Computed values

Within DFT (r2SCAN), monoclinic Ca₂YZrAs₄ (No. 10) is found to have a worst-axis ρ0λ of 48.2 ×10⁻¹⁶ Ω m².
Within r2SCAN shifted to the HSE06 gap, Rb3Tb2YO6 (C2/m) (remark: 4f levels left out) is found to have an optical absorption edge at 1 μm⁻¹ (direct transitions only) of 5.23 eV, a calculated absorption edge offset above Eg of 0.15 eV, an optical absorption edge at 10 μm⁻¹ (direct transitions only) of 5.55 eV, a direct optical absorption coefficient α at λ = 589 nm of 0.00 per μm and an ideal solar cell efficiency for a 0.5 μm thick absorber with direct absorption only of 0.0 %.
Within r2SCAN+rVV10 shifted to the HSE06 gap, BiPaS4 (P2/m) is found to have a refractive index na at 589 nm of 2.57, a refractive index along the b axis at 589 nm of 3.13 and a refractive index at 589 nm for light polarized along c of 3.25.
Within DFT (r2SCAN), trigonal TiNb₃Cr₈ (No. 156) is found to have a Ti-site Vzz of 0.45 ×10²¹ V/m², a titanium electric field gradient (EFG) asymmetry parameter of 0.00, an absolute value of the nuclear quadrupole coupling constant of titanium of 2.70 MHz and a maximum titanium nuclear quadrupole resonance (NQR) frequency of 0.580 MHz.